DFT results

crystal	symmetry	theory	unit cell volume [Å³]	number of formula units Z	volume per atom [Å³]
Ca2ZnO2Br2	C2/m	PBEsol	265.5	2	18.97